Q: What does vdW-DF-cx give for NbS3SeW in Pmm2?
A: The volume of the conventional unit cell is 229.2 Å³ and the number of formula units Z is 2.

Task: estimate the r2SCAN result for Ti2FeIr in Fm-3m.
Answer: volume of the conventional unit cell 228.2 Å³ and number of formula units Z 4

Task: estimate the HSE06 result for BaO6PoRa2 in Fm-3m.
Answer: volume of the conventional unit cell (40 atoms) 743.6 Å³

Task: estimate the r2SCAN result for Si7Tc4Zr4 in I4/mmm.
Answer: volume of the conventional unit cell (60 atoms) 949.2 Å³

Task: estimate the MACE-MPA-0 (machine-learned potential) result for Ag3Cu in P4/mmm.
Answer: volume of the conventional unit cell 66.17 Å³, number of formula units Z 1 and volume per atom 16.54 Å³

Task: estimate the PET-OMat-S (machine-learned potential) result for Co3Pt3Ni2 in Pmm2.
Answer: volume of the conventional unit cell 102.3 Å³ and number of atoms in the cell 8

Task: estimate the SevenNet-0 (machine-learned potential) result for N3Nb2Ta in P-3m1.
Answer: volume of the conventional unit cell 67.30 Å³ and number of atoms in the cell 6

Q: What does r²SCAN+rVV10 give for Ta8W3Re5S2 in P4mm?
A: The volume of the conventional unit cell (Z = 1) is 294.5 Å³.

Q: What does r2SCAN give for KMgSb in P4/nmm?
A: The volume of the conventional unit cell (6 atoms) is 191.8 Å³.

Q: What does r2SCAN give for Cd2MgS3 in Cc?
A: The volume of the conventional unit cell (Z = 4) is 586.2 Å³.

Q: What does r2SCAN give for C3HfNiSc in P4/nmm?
A: The volume of the conventional unit cell (Z = 2) is 131.4 Å³.

Q: What does LDA give for Cd6B2C3O3 in Pmm2?
A: The volume of the conventional unit cell is 196.1 Å³ and the number of atoms in the cell is 14.

Q: What does r2SCAN give for BiLi3S4 in I-42m?
A: The volume of the conventional unit cell (16 atoms) is 359.2 Å³.

Q: What does r2SCAN give for MnO8Sb2Sn in Cmmm?
A: The volume of the conventional unit cell is 285.1 Å³ and the number of atoms in the cell is 24.

Q: What does PBE give for Sc3Ti2VSi3 in Pmmn?
A: The volume of the conventional unit cell (Z = 2) is 318.2 Å³.

Q: What does PBEsol give for Pd4Pt4Sn in I4/mmm?
A: The volume of the conventional unit cell is 274.3 Å³ and the number of atoms in the cell is 18.